Calculations on Sn₂SeS (space group P2₁/m, No. 11) with r2SCAN+rVV10 yield an average on-site harmonic force constant for tin of 78 N/m, an average on-site harmonic force constant for selenium of 84 N/m and an average on-site harmonic force constant for sulfur of 82 N/m.
Calculations on Y₄Te₂SeS₄ (space group C2/m, No. 12) with r2SCAN+rVV10 yield an average on-site harmonic force constant for yttrium of 127 N/m, an average on-site harmonic force constant for tellurium of 89 N/m, an average on-site harmonic force constant for selenium of 70 N/m and an average on-site harmonic force constant for sulfur of 122 N/m.
Calculations on BaSi₄O₉ (space group P-6c2, No. 188) with r²SCAN yield an average on-site harmonic force constant for barium of 84 N/m, an average on-site harmonic force constant for silicon of 691 N/m and an average on-site harmonic force constant for oxygen of 368 N/m.
Calculations on α-Ta5Si3 (space group I4/mcm) with r²SCAN yield an average on-site harmonic force constant for tantalum of 241 N/m and an average on-site harmonic force constant for silicon of 202 N/m.
Calculations on NiMnIn₂O₆ (space group P2₁/c, No. 14) with r2SCAN+U yield an average on-site harmonic force constant for nickel of 220 N/m, an average on-site harmonic force constant for manganese of 456 N/m, an average on-site harmonic force constant for indium of 228 N/m and an average on-site harmonic force constant for oxygen of 204 N/m.
Calculations on marcasite-type RuSb2 (space group Pnnm) with r²SCAN yield an average on-site harmonic force constant for ruthenium of 226 N/m and an average on-site harmonic force constant for antimony of 179 N/m.
Calculations on Ti₂Ni₂GeSb (space group I-42d, No. 122) with r²SCAN yield an average on-site harmonic force constant for titanium of 147 N/m, an average on-site harmonic force constant for nickel of 144 N/m, an average on-site harmonic force constant for germanium of 147 N/m and an average on-site harmonic force constant for antimony of 203 N/m.
With r²SCAN, we obtain for Ag₃PdF₇ (space group Cm, No. 8) an average on-site harmonic force constant for silver of 70 N/m, an average on-site harmonic force constant for palladium of 686 N/m and an average on-site harmonic force constant for fluorine of 107 N/m.
With r²SCAN, we obtain for β-ZrMo₂O₈ an average on-site harmonic force constant for zirconium of 305 N/m, an average on-site harmonic force constant for molybdenum of 826 N/m and an average on-site harmonic force constant for oxygen of 264 N/m.
With r²SCAN, we obtain for CaZrSi₂O₇ (space group C2, No. 5) an average on-site harmonic force constant for calcium of 143 N/m, an average on-site harmonic force constant for zirconium of 388 N/m, an average on-site harmonic force constant for silicon of 721 N/m and an average on-site harmonic force constant for oxygen of 308 N/m.
Calculations on GaSCl (space group Pmn2₁, No. 31) with r2SCAN+rVV10 yield an average on-site harmonic force constant for gallium of 206 N/m, an average on-site harmonic force constant for sulfur of 167 N/m and an average on-site harmonic force constant for chlorine of 98 N/m.
With r²SCAN, we obtain for FeSe2 (space group Pa-3) an average on-site harmonic force constant for iron of 228 N/m and an average on-site harmonic force constant for selenium of 200 N/m.